When KNb2O5 (I-4m2) is calculated with PBEsol, the total spin moment is 0.00 μB per formula unit.
We ran r2SCAN on Bi2WTi8 (C2/m, monoclinic) and found that its total spin moment is 0.00 μB per formula unit.
When Sr2Ag3AsO6 (C2/m) is calculated with HSE06, the total spin moment is 0.00 μB per formula unit.
When ZrYKO4 (P-421m, tetragonal) is calculated with PBEsol, the total spin moment is 0.00 μB per formula unit.
We ran r2SCAN+U on Cr2O7As (P1, triclinic) and found that its total spin moment is 0.00 μB per formula unit.
We ran r2SCAN on Ba2OBr2 (Ibam) and found that its total spin moment is 0.00 μB per formula unit.
We ran PBEsol on MgNiO2 (P4/mmm) (remark: doubtful) and found that its total spin moment is 0.33 μB per formula unit.
When BiMn4Ca3O12 (Pm, monoclinic) is calculated with r2SCAN, the total spin moment is 13.0 μB per formula unit.
When CuRh4Sc3 (R-3m, rhombohedral) is calculated with r2SCAN, the total spin moment is 0.00 μB per formula unit.
When Ta2YLa2LiO8F4 (P-1, triclinic) is calculated with r2SCAN, the total spin moment is 0.00 μB per formula unit.
When praseodymium monosilicide (Pnma, orthorhombic) is calculated with r2SCAN (remark: 4f moments left out), the total spin moment is 0.00 μB per formula unit.
When CuCoAgW (F-43m, cubic) is calculated with PBEsol+SOC (remark: doubtful; another spin order may be lower), the total spin moment is 0.76 μB per formula unit.
When perovskite sodium uranate(V) is calculated with r2SCAN, the total spin moment is 0.00 μB per formula unit.
When AlLaLi2O4 (P3121, trigonal) is calculated with HSE06, the total spin moment is 0.00 μB per formula unit.
When Al2TiLaO6 (P-3m1, trigonal) is calculated with PBE (remark: another spin order may be lower), the total spin moment is 1.0 μB per formula unit.
When ZnC3H9P2O6N·H2O (P-1) is calculated with HSE06+D3, the total spin moment is 0.00 μB per formula unit.
We ran r2SCAN+rVV10 on ZnHf5Sb3 (P63/mcm, hexagonal) and found that its total spin moment is 0.00 μB per formula unit.
When InZnPdCe (F-43m, cubic) is calculated with PBE, the total spin moment is 0.00 μB per formula unit.
When Sc7V (P-6m2) is calculated with BLYP (remark: another spin order may be lower), the total spin moment is 1.66 μB per formula unit.
We ran PBEsol on Co2Pt (Fd-3m, cubic) (remark: another spin order may be lower) and found that its total spin moment is 3.89 μB per formula unit.
When MnLa4OS6 (P63mc, hexagonal) is calculated with r2SCAN, the total spin moment is 0.00 μB per formula unit.
When Au4ZrCs (P6/mmm, hexagonal) is calculated with r2SCAN, the total spin moment is 0.00 μB per formula unit.
When ScHf4N6 (C2/m) is calculated with r2SCAN, the total spin moment is 0.00 μB per formula unit.
When Al3PdCo2 (P-3m1, trigonal) is calculated with LDA, the total spin moment is 0.00 μB per formula unit.
We ran r2SCAN on Gd2Mg3Al (R-3m) and found that its total spin moment is 0.00 μB per formula unit.
We ran PBEsol on Cu2Pt2Co (R-3m, rhombohedral) (remark: another spin order may be lower) and found that its total spin moment is 2.17 μB per formula unit.
We ran r2SCAN+U on Ni3Fe2GeO8 (R-3m) and found that its total spin moment is 4.00 μB per formula unit.
When Fe8NbHf3 (R3m, rhombohedral) is calculated with r2SCAN, the total spin moment is 14.78 μB per formula unit.
We ran LDA on Cu3NbTi4 (P4/mmm, tetragonal) (remark: another spin order may be lower) and found that its total spin moment is 1.70 μB per formula unit.
We ran r2SCAN on GaCr2V4 (R-3m, rhombohedral) and found that its total spin moment is 0.00 μB per formula unit.
We ran r2SCAN+rVV10 on VCr3Mg2Te8 (R-3m, rhombohedral) and found that its total spin moment is 11.00 μB per formula unit.
When RbNiF3 (Pm-3m) is calculated with LDA, the total spin moment is 0.00 μB per formula unit.